tetragonal As2 Sc3 (P4/m)
functional: r2SCAN meta-GGA
average volume of scandium atoms by Bader partitioning: 13.1 Å³
average volume of arsenic atoms by Bader partitioning: 32.0 Å³

trigonal Co1 O6 Sb2 (P-31m)
functional: r²SCAN+U
net spin moment: 0.00 μB per atom

tetragonal Mn1 Ta1 Ti2 (P4/mmm)
functional: BEEF-vdW
DOS near EF (about ±0.4 eV): 1.111 states/eV per atom

Ta2V3Si (P63/mmc)
functional: r2SCAN meta-GGA
square root of the c-axis mean-square displacement (MSD) of Ta at 298 K: 0.058 angstrom
Ta RMS displacement ⊥ c at 298 K: 0.065 angstrom
square root of the c-axis mean-square displacement (MSD) of V at 298 K: 0.058 angstrom
V RMS displacement ⊥ c at 298 K: 0.072 angstrom
square root of the c-axis mean-square displacement (MSD) of Si at 298 K: 0.061 angstrom
Si RMS displacement ⊥ c at 298 K: 0.077 angstrom